Simulation summary

Within DFT-r2SCAN, YAlSn in Cmcm is found to have an electrons per atom (filled shells, Sn 5p) of 2.9 and a band centre from the Fermi level (filled shells, Sn 5p) of -2.81 eV.
Within DFT-r2SCAN, Y2Rh3Zn in R-3m is found to have a wavelength (dip in reflectance) of 650 nm and a reflectance (dip in reflectance) of 55 %.
Within r²SCAN with HSE06 band edges, TiC on Si(110) (remark: this method failed its lab check) is found to have an electron barrier of 0.41 eV and a hole barrier of 0.71 eV.
Y2PtAg in Amm2 was studied in HSEsol, where its lowest optical phonon at the zone centre (negative if imaginary) equals 79.68 cm⁻¹.
Within r²SCAN+rVV10 shifted to the HSE06 gap, BaPb3Te4 in Cmmm is found to have a refractive index at long wavelengths of 3.75, an electronic permittivity of 14.0, a refractive index at 589 nm of 5.92, a birefringence at long wavelengths of 0.056, a birefringence at 589 nm of 0.195 and an onset of direct absorption at 1 per μm of 1.66 eV.
manganese ditelluride in P-3m1 was studied in r²SCAN, from the optical spectrum, where its plasma energy of the free electrons equals 3.98 eV.
Within DFT-HSE06, sillenite Bi12CoO20 is found to have a sizes of the largest moments within atomic spheres (Co) of 3.07 μB and a sizes of the largest moments within atomic spheres (O) of 0.36 μB.
monoclinic gallium oxide was studied in DFT-r2SCAN, where its shear modulus equals 79.6 GPa, its Young's modulus equals 208 GPa, its Poisson ratio equals 0.31, its density equals 5.93 g/cm³, its hydrostatic bulk modulus equals 181 GPa and its universal anisotropy index equals 0.90. Experiment gives Ga2O3 (C2/m) a shear modulus of 88 GPa (β, single crystal), a Young's modulus of 261 GPa (β, single crystal, nanomechanical resonators), a Poisson's ratio of 0.295 (β, 298 K, Voigt average of measured single-crystal stiffnesses), a density of 5.88 g/cm³ (β, X-ray density) and a bulk modulus of 202 GPa (β).
Within r²SCAN+rVV10 shifted to the HSE06 gap, K2PbNpS4 in P2/m is found to have a theoretical onset above band gap of 0.19 eV, an onset of direct absorption at 10 per μm of 3.64 eV, a direct absorption at 589 nm of 2.8 per μm and an efficiency of an ideal solar cell 0.5 μm thick by direct absorption of 20.0 %.
Within r²SCAN+rVV10, HfSiTe4 in Cmc21 is found to have a theoretical layer band gap of 1.03 eV and a theoretical layer band gap with spin-orbit coupling of 0.89 eV.
a Pm-3m NdZn(110) contact to P6_3mc ZnO(11-20) was studied in r²SCAN+rVV10 with HSE06 band edges (remark: this method failed a lab check: a barrier's change between two metals on one substrate; 4f levels left out), where its electron barrier equals -0.0767 eV and its hole barrier equals 2.60 eV.
Within r²SCAN + spin-orbit coupling, mobile electrons in GeP2Se6 in R3 (remark: The undoped crystal's own electrons and holes change the coefficient by 10 μV/K or more up to 10¹⁸ per cm³ at 600 K and up to 10¹⁹ at 900 K, and the second set's often at heavier doping and lower temperature too. Those values hang on the gap, and on giving electrons and holes the same relaxation time. r2SCAN usually makes a gap too narrow. HSE06 gives these bands a gap of 1.01 eV) is found to have a Seebeck coefficient at 300 K (doping 1e+18 per cm³) of -303 μV/K, a Seebeck coefficient at 300 K (doping 1e+19 per cm³) of -129 μV/K, a Seebeck coefficient at 300 K (doping 1e+20 per cm³) of -61 μV/K and a Seebeck coefficient at 300 K (doping 1e+21 per cm³) of -58 μV/K.
HgCdZnF6 in P-31c was studied in DFT-r2SCAN, where its electrons per atom (filled shells, F 2p) equals 5.8 and its band centre from the valence band top (filled shells, F 2p) equals -2.34 eV.
Within r²SCAN + spin-orbit coupling, mobile electrons in GaZr2(PO4)3 in R-3c (remark: The electrons are so heavy that they may hop rather than move in bands, which the calculation assumes) is found to have a Seebeck coefficient at 900 K (doping 1e+18 per cm³) of -840 μV/K, a Seebeck coefficient at 900 K (doping 1e+19 per cm³) of -642 μV/K, a Seebeck coefficient at 900 K (doping 1e+20 per cm³) of -444 μV/K and a Seebeck coefficient at 900 K (doping 1e+21 per cm³) of -247 μV/K.
The (101) surface of YCoC in P4_2/mmc (Y-terminated, with CoC2 beneath) was studied in DFT-r2SCAN, where its work function equals 2.7 eV.
Within DFT-r2SCAN, the (112) surface of SrSi(AsO4)2 in C2/m (O-terminated, with O and As beneath, from the bulk band edges) is found to have a surface electron affinity of 4.3 eV.